DFT results

r2SCAN meta-GGA run on CuAlGeS4 (I-4) finished: average electron effective mass = 0.55 mₑ
r2SCAN+rVV10 run on ordered CdGe₀.₅Si₀.₅As₂ (I4̄) finished: average electron effective mass = 0.06 mₑ
r2SCAN+rVV10 run on C₂H₆BaN₈O₄ (C2/c) finished: average electron effective mass = 4.80 mₑ
MS-B86bl run on Zn3SeTe2 (Imm2) finished: average electron effective mass = 0.10 mₑ
r2SCAN+rVV10 run on CaSc₂I₆ (P1̄) finished: average electron effective mass = 12.00 mₑ
r2SCAN+U+rVV10 run on CoSb₂F₈ (C2/m) finished: average electron effective mass = 2.40 mₑ
TPSS run on KAu2P (I-42d) (remark: doubtful) finished: average electron effective mass = 0.14 mₑ
r2SCAN+rVV10 run on ZrICl₂ (Cmcm) finished: average electron effective mass = 1.60 mₑ